DFT results

ScZr2Ni9 [P4/mmm] by r²SCAN -> elastic constant (C11) 264 GPa, elastic constant (C12) 136 GPa, elastic constant (C13) 135 GPa, elastic constant (C33) 263 GPa, elastic constant (C44) 106 GPa, elastic constant (C66) 106 GPa
InCr2Te4 [Fd-3m] by r2SCAN+rVV10 -> elastic constant (C11) 64.1 GPa, elastic constant (C12) 47.2 GPa, elastic constant (C44) 26.0 GPa
C3H6LiO7P [P-1] by r2SCAN+rVV10 -> elastic constant (C44) 11.0 GPa, elastic constant (C55) 16.9 GPa, elastic constant (C66) 15.1 GPa, elastic constant (C14) -1.8 GPa, elastic constant (C15) 1.2 GPa, elastic constant (C16) 0.8 GPa
ordered CuSiAs0.5P1.5 [C2] by r²SCAN -> elastic constant (C44) 44.3 GPa, elastic constant (C55) 29.3 GPa, elastic constant (C66) 19.0 GPa, elastic constant (C15) -10.7 GPa, elastic constant (C25) -8.0 GPa, elastic constant (C35) 11.2 GPa
Ti2Ir5Si [Pbam] by r²SCAN -> elastic constant (C11) 509 GPa, elastic constant (C12) 155 GPa, elastic constant (C13) 211 GPa, elastic constant (C22) 474 GPa, elastic constant (C23) 238 GPa, elastic constant (C33) 466 GPa
C20H28Cd3N2O20 [P-1] by r2SCAN+rVV10 -> elastic constant (C44) 22.4 GPa, elastic constant (C55) 15.2 GPa, elastic constant (C66) 17.5 GPa, elastic constant (C14) 4.1 GPa, elastic constant (C15) -7.3 GPa, elastic constant (C16) -11.4 GPa
SrYAuSe3 [Cmcm] by r2SCAN+rVV10 -> elastic constant (C44) 3.8 GPa, elastic constant (C55) 25.8 GPa, elastic constant (C66) 30.8 GPa
KCuO [I4/mmm] by r²SCAN -> elastic constant (C11) 63.2 GPa, elastic constant (C12) 29.5 GPa, elastic constant (C13) 17.3 GPa, elastic constant (C33) 65.3 GPa, elastic constant (C44) 9.0 GPa, elastic constant (C66) 23.6 GPa
C22H4F8O2 [P-1] by r2SCAN+rVV10 -> elastic constant (C11) 22.8 GPa, elastic constant (C12) 16.5 GPa, elastic constant (C13) 13.6 GPa, elastic constant (C22) 18.3 GPa, elastic constant (C23) 11.0 GPa, elastic constant (C33) 54.8 GPa
francisite-type BiCu3O2(SeO3)2I by r2SCAN+rVV10 -> elastic constant (C11) 112 GPa, elastic constant (C12) 66.0 GPa, elastic constant (C13) 33.9 GPa, elastic constant (C22) 124 GPa, elastic constant (C23) 38.6 GPa, elastic constant (C33) 80.5 GPa
ordered Mg0.75Zn0.25V2O4 [C2] by r2SCAN+U -> elastic constant (C11) 250 GPa, elastic constant (C12) 146 GPa, elastic constant (C13) 140 GPa, elastic constant (C22) 249 GPa, elastic constant (C23) 146 GPa, elastic constant (C33) 251 GPa
C12H12N4O4Zn [P-1] by r2SCAN+rVV10 -> elastic constant (C45) 0.1 GPa, elastic constant (C46) -4.3 GPa, elastic constant (C56) -1.2 GPa
La14ScMg [P4/mmm] by r²SCAN -> elastic constant (C11) 48.3 GPa, elastic constant (C12) 9.9 GPa, elastic constant (C13) 19.2 GPa, elastic constant (C33) 34.3 GPa, elastic constant (C44) 22.2 GPa, elastic constant (C66) 9.8 GPa
Y2NiPt [Pmc21] by r²SCAN -> elastic constant (C11) 125 GPa, elastic constant (C12) 96.5 GPa, elastic constant (C13) 89.3 GPa, elastic constant (C22) 137 GPa, elastic constant (C23) 65.9 GPa, elastic constant (C33) 113 GPa
PdBiAs2 [C2/m] by r²SCAN -> elastic constant (C44) 43.0 GPa, elastic constant (C55) 39.0 GPa, elastic constant (C66) 32.1 GPa, elastic constant (C15) 40.7 GPa, elastic constant (C25) -15.5 GPa, elastic constant (C35) 6.8 GPa
Y3CoBi [P21/m] by r2SCAN+rVV10 -> elastic constant (C44) 36.7 GPa, elastic constant (C55) 28.4 GPa, elastic constant (C66) 44.2 GPa, elastic constant (C15) -6.8 GPa, elastic constant (C25) 4.9 GPa, elastic constant (C35) -6.9 GPa